DFT results

CrNi7 in Fm-3m, No. 225 by PBEsol => magnetic moment 4.74 μB/formula unit